First-principles data

## Ca3PtSr (space group Amm2)
r²SCAN results
volume of the conventional unit cell (Z = 2): 386.9 Å³
volume per atom: 38.69 Å³

## Pd2HfGa (space group Fm-3m)
revPBE+D3 results
unit cell volume (Z = 4): 253.4 Å³

## CoDySi (space group Pnma)
GGA-PBE results
unit cell volume: 197.0 Å³
number of atoms in the cell: 12
volume per atom: 16.42 Å³

## GaOCl (space group Pca21)
optB86b-vdW results
volume of the conventional unit cell (12 atoms): 240.1 Å³

## W5Ti3 (space group P-4m2)
HISS results
unit cell volume (8 atoms): 127.8 Å³

## elemental manganese (space group Im-3m)
GGA-PBEsol results
unit-cell volume (2 atoms): 20.92 Å³

## Ba3Nb2O15Sr2Ta2 (space group P3m1)
SevenNet-l3i5+D3(BJ) (machine-learned potential) results
cell volume V (24 atoms): 340.5 Å³

## EuRhSi (space group I41md)
r²SCAN results
cell volume V: 251.3 Å³
number of formula units Z: 4